## VGa (Cmcm), -0.75% biaxial strain in the (001) plane
r2SCAN meta-GGA results
volume: 14 Å³/atom

## TlTiO(PO4) (Pna21)
revPBE+D3 results
remark: D3 may have made this false
theoretical band gap: 2.7 eV

## amorphous Si–Mg–O (25.9 at.% Si, 11.1 at.% Mg and 63 at.% O)
r2SCAN meta-GGA results
remark: a learned potential made the glass
formation energy: -2.903 eV/atom

## LiZnBO3 (P-1)
r2SCAN meta-GGA results
energy above hull: 0.0 meV/atom
cohesive energy: 5.21 eV/atom
density: 3.69 g/cm³

## YAuGa6 (P4/mmm)
r2SCAN meta-GGA results
field gradient Vzz (Y): 0.95 ×10²¹ V/m²
field gradient's asymmetry (Y): 0.00

## PSeAt (P21/c)
r2SCAN+rVV10 results
electrons per atom (filled shells, P 3p): 3.0
band centre from the valence band top (filled shells, P 3p): -3.84 eV
electrons per atom (filled shells, Se 4p): 4.2
band centre from the valence band top (filled shells, Se 4p): -2.94 eV
electrons per atom (filled shells, At 6p): 5.0
band centre from the valence band top (filled shells, At 6p): -1.90 eV

## Ba3ZnSb2O9 (P63/mmc)
r2SCAN+rVV10 results
theoretical least direct gap: 3.16 eV

## lithium hafnate (Li2HfO3) (C2/c), magnesium at the lithium position (Mg(Li)), site 4e at 0 0.24 0.25, in the growth that favours it most
r2SCAN with HSE06 band edges results
remark: further charges may be stable
formation energy with Fermi level at valence band top (charge +1): -4.52 eV
formation energy with Fermi level at valence band top (charge 0): 0.89 eV
formation energy with Fermi level at valence band top (charge -1): 7.55 eV